Computed values

monoclinic BaBOF3 in P21/c, no. 14 by r²SCAN → modulus of rigidity (G) 31.6 GPa, elastic modulus (E) 79.4 GPa, Poisson coefficient 0.25, volumetric mass density 4.72 g/cm³, bulk modulus 46.2 GPa, A^U 1.6
CaSnS3 in P21/c by r2SCAN+rVV10 → distance to the convex hull 110 meV per atom, cohesive energy per atom 4.18 eV/atom, volumetric mass density 3.26 g/cm³, ΔH_f (incl. SOC) -1.195 eV/atom
orthorhombic AgAu6Al2 in Amm2, no. 38 by r²SCAN → N(E_F) with SOC 0.23 per eV per atom
film of Ta2C(01-11) on NdScO3(100) by r2SCAN+rVV10 → shortest interfacial contact distance 1.99 Å, interface dipole potential step ΔV 1.88 eV
tetragonal SrCr2C2 in I4/mmm, no. 139, -1% biaxial strain parallel to (001) by r2SCAN+rVV10 → total magnetic moment per atom 0.72 μ_B/atom
tetragonal Mg2CuAgSb2 in P-4m2, no. 115 by GGA-PBEsol → density of states within about 0.4 eV of the Fermi energy 0.141 states/eV per atom, Voigt–Reuss–Hill shear modulus 29.20 GPa, Young's modulus (Voigt–Reuss–Hill average) 77.00 GPa, highest phonon frequency at q = 0 for the cell used in the calculation 224.0 cm^-1, mixing enthalpy with respect to F-43m MgAgSb and F-43m MgCuSb 4.829 meV per atom, polycrystalline Poisson's ratio ν (Hill average) 0.318
tetragonal ScAu2Al2 in I4/mmm, no. 139 by r²SCAN → ε″ (interband, 3 eV) 11, ε″ (interband, 5 eV) 7.7
cubic Fe2AlSi in Fm-3m, no. 225 by r²SCAN → modulus of rigidity (G) 144 GPa, elastic modulus (E) 360 GPa
hexagonal Zr4InC2Sb in P-6m2, no. 187 by r²SCAN → ⟨V_Bader⟩(Zr) 14.3 Å³, ⟨V_Bader⟩(In) 29.8 Å³, ⟨V_Bader⟩(C) 15.2 Å³, ⟨V_Bader⟩(Sb) 28.4 Å³
monoclinic Cd(NH3)2S in C2/c, no. 15 by r2SCAN+rVV10 → EFG V_zz (S) -5.68 ×10²¹ V/m², electric field gradient asymmetry η at the sulfur nucleus 0.84, absolute value of eQV_zz/h at the sulfur nucleus 9.52 MHz, S NQR frequency ν_NQR (highest line) 5.29 MHz
tetragonal Am4S7 in P-42m, no. 111 by r²SCAN → S–S nearest-neighbor distance 2.77 Å, shortest Am–S bond length 2.84 Å
orthorhombic C5H6Br2N2O2 in Pnma, no. 62 by r2SCAN+rVV10 → shortest C–H bond length 1.09 Å, shortest C–O bond length 1.21 Å, shortest C–N bond length 1.35 Å, shortest N–Br bond length 1.84 Å
hexagonal RhGa2Al6 in P-62m, no. 189 by r²SCAN → color coordinate L* 88, a* (CIELAB colour) -2, b* 2, chroma in the CIE L*a*b* colour space 2
(11-20) rhombohedral Y5P4Sb surface in R-3m, no. 166, 6.0 Å thick film by r²SCAN → density of states within about 0.2 eV of the Fermi energy 0.398 states/eV per atom
Cs2EuV4O12 in P4/mmm by r²SCAN → magnetization 0.24 T, spin polarization P at the Fermi energy 98 %
Na2CdSbH in P4/mmm by GGA-PBEsol → density of states within about 0.2 eV of the Fermi energy 0.169 states/eV per atom
Ta2MnB2 in P4/mbm by r2SCAN+rVV10 → formation energy from the elements -0.72 eV/atom
cubic Y2O3 in Ia-3, Si on Y's site next to a vacancy of Y by PBE0 (remark: the host may rearrange around Si_Y–v_Y(+1)) → (+/2−) thermodynamic transition level above the valence band edge 2.17 eV
triclinic Zn5HgS6 in P1, no. 1 by r²SCAN → electron effective mass m* 0.16 m_0
orthorhombic SrMnO2Br in Cmcm, no. 63 by r2SCAN+SOC → magnetic anisotropy energy density 0.96 MJ/m³, E_MCA 0.59 meV per magnetic atom
rhombohedral niobium ditelluride (NbTe2) in R3m, no. 160 by optB88-vdW → lowest optical-branch frequency at the BZ center (negative for an imaginary mode) 93.38 cm^-1
rhombohedral Sc4SbAsS2 in R-3m, no. 166, 2/2 SL by PET-OMat-S (machine-learned potential) → formation energy from the elements -1.50 eV/atom
rhombohedral K2HfTe3O12 in R-3m, no. 166 by r²SCAN → average net Bader charge per K atom 0.92 e, average net Bader charge per Hf atom 2.77 e, average net Bader charge per Te atom 3.52 e, average net Bader charge per O atom -1.27 e
Pd3P2Se6S2 in P-3m1 by r2SCAN+SOC (remark: The undoped crystal's own electrons and holes change the coefficient by 10 μV/K or more up to 10¹⁸ per cm³ at 900 K, and the second set's often at heavier doping and lower temperature too. Those values hang on the gap, and on giving electrons and holes the same relaxation time. r2SCAN usually makes a gap too narrow. HSE06 gives these bands a gap of 2.07 eV) → intrinsic Seebeck coefficient along the a axis at 900 K -640 μV K⁻¹, c-axis Seebeck coefficient α_c (undoped, T = 900 K) -228 μV K⁻¹
CaLa4Si3O13 in P63, at 600 K by r²SCAN → ω at 50% κ_ph accumulation (100 nm grains) 54 cm^-1, ω at 90% κ_ph accumulation (100 nm grains) 309 cm^-1
chalcopyrite cadmium germanium arsenide in I-42d, no. 122 by r2SCAN+rVV10 → second-order elastic constant C11 94.8 GPa, second-order elastic constant C12 49.2 GPa, second-order elastic constant C13 51.6 GPa, second-order elastic constant C33 83.3 GPa, second-order elastic constant C44 42.4 GPa, second-order elastic constant C66 39.9 GPa [experiment: C11 98 GPa (single crystal), C12 60.5 GPa (single crystal), C13 59.7 GPa (chalcopyrite, single crystal, 290 K, ultrasonic wave velocity), C33 83.4 GPa (tetragonal, single crystal, 298 K), C44 43.2 GPa (single crystal), C66 42.3 GPa (single crystal)]
orthorhombic Cs2VO(P2O7) in Pnma, no. 62 by HSE → computed energy band gap 4.40 eV
Cd5Hg2S6Se in Imm2 by AM05 → computed energy band gap 0.31 eV
hexagonal MgPdAu6 in P-6m2, no. 187 by r²SCAN → 4d-projected local density of states at the Fermi level per eV per palladium atom 0.42, 5d-projected local density of states at the Fermi level per eV per gold atom 0.094
monoclinic sodium tetrafluoroantimonate (NaSbF4) in P21/c, no. 14 by r2SCAN+rVV10 → computed energy band gap 4.71 eV
Im-3m Mo(110) on I-42m Cu2ZnGeSe4(001) by r2SCAN+rVV10 (remark: this method failed a lab check: work of separation) → work of separation W_sep 2.43 J m-2
orthorhombic Pa3SiN6 in Cmc21, no. 36 by r²SCAN → electron effective mass along c 4.0 m_0, electron effective mass along b 6.7 m_0, electron effective mass along the a axis 8.7 m_0